Calculated properties

Cu$_5$Sn$_4$ with cobalt occupying 3 out of 15 copper sites | r2SCAN | volume change relative to the constituent elements -8.16 % | formation energy (E$_{form}$) -0.0365 eV/atom | energy above competing phases 0.0095 eV/atom
Ni$_3$Sn$_4$ with palladium occupying 4 out of 9 nickel sites | r2SCAN | volume change relative to the constituent elements -9.68 % | formation energy (E$_{form}$) -0.357 eV/atom | energy above competing phases 0.0078 eV/atom
NiIn with platinum occupying 1 out of 12 nickel sites | r2SCAN | volume change relative to the constituent elements -6.73 % | formation energy (E$_{form}$) -0.257 eV/atom | energy above competing phases 0.0041 eV/atom
NiAl$_3$ with platinum occupying 4 out of 8 nickel sites | r2SCAN | volume change relative to the constituent elements 1.15 % | formation energy (E$_{form}$) -0.5497 eV/atom | energy above competing phases 0.0237 eV/atom